Computed values

According to DFT (r2SCAN), NaSrRhH6 (F-43m) has a nearest neighbours (Rh–H) of 1.66 Å, a nearest neighbours (Na–H) of 2.64 Å and a nearest neighbours (Sr–H) of 2.64 Å.

At the MACE-MPA-0 (machine-learned potential) level, AuGeAs2 (C2/m) (+2% equibiaxial strain in (100)) shows a lowest optical phonon at the zone centre (negative if imaginary) of 51.27 cm⁻¹.

At the vdW-DF level, HfV2Si6 (C222) shows a volume of 15 Å³ per atom.

According to DFT (r2SCAN), MgTeO4 (Pnc2) has an electron density of states mass of 0.40 m_e, an effective density of conduction states at 300 K of 6.4e+18 per cm³, a distance to the next conduction band of 3.18 eV, a hole mass of 3.2 m_e, a hole density of states mass of 5.4 m_e and an effective density of valence states at 300 K of 3.1e+20 per cm³.

At the DFT-PBEsol level, BaLaNiO4 (I4mm) shows a volume of 13 Å³ per atom.

According to DFT (r2SCAN), SrNi12Si6 (R-3m) has a mean Bader basin volume (Sr) of 17.9 Å³, a mean Bader basin volume (Ni) of 13.1 Å³ and a mean Bader basin volume (Si) of 11.4 Å³.

According to DFT (r2SCAN), MoN2 (P63/mmc) has a quadrupole coupling size (N) of 3.32 MHz and a highest NQR line (N) of 2.49 MHz.

At the DFT (r2SCAN) level, La3NpO4Cl4 (P4mm) shows an electron density of states mass of 2.7 m_e, an effective density of conduction states at 300 K of 1.1e+20 per cm³, a distance to the next conduction band of its spin of 0.01 eV, a distance to the conduction bottom of the other spin of 0.02 eV, a hole mass of 4.6 m_e and a hole density of states mass of 2.7 m_e.

At the r2SCAN+rVV10 level, C16H8BrClF3NO (P-1) shows a nearest neighbours (C–H) of 1.08 Å, a nearest neighbours (C–N) of 1.31 Å, a nearest neighbours (C–F) of 1.34 Å, a nearest neighbours (C–O) of 1.35 Å, a nearest neighbours (C–C) of 1.37 Å and a nearest neighbours (C–Cl) of 1.74 Å.

At the DFT (r2SCAN) level, ZrSi2O6 (C2/c) shows an energy of formation of -3.2 eV per atom.

According to DFT (r2SCAN), ZrSnO4 (I-4m2) has a refractive indices for light polarised (across c) of 1.982 and a refractive indices for light polarised (along c) of 1.992.

At the DFT (r2SCAN) level, Mo6B3C (Amm2) (-1.5% equibiaxial strain in (001)) shows a lowest optical phonon at the zone centre (negative if imaginary) of 128.3 cm⁻¹.

According to DFT (r2SCAN), CaMgPd2In4 (Amm2) has a reflectance (450 nm) of 57 %, a reflectance (550 nm) of 58 %, a reflectance (633 nm) of 60 % and a reflectance (650 nm) of 62 %.

At the r2SCAN+rVV10 level, TlMgScCl6 (P-31c) shows a field gradient Vzz (Tl) of -4.58 ×10²¹ V/m², a field gradient's asymmetry (Tl) of 0.00, a field gradient Vzz (Mg) of -0.035 ×10²¹ V/m², a field gradient's asymmetry (Mg) of 0.00, a quadrupole coupling size (Mg) of 0.166 MHz and a highest NQR line (Mg) of 0.050 MHz.

According to PBEsol+D3(BJ), InGeP (P3m1) (-1.5% equibiaxial strain in (0001)) has an energy relative to the unstrained cell of 5.300 meV/atom and a mean in-plane stress, positive in tension of -2.368 GPa.

At the r2SCAN+U level, Ba2CuOsO6 (I4/mmm) shows a width of hyperbolic range of 0.23 eV and a mean interband ε2 from 800 to 2500 nm of 0.17.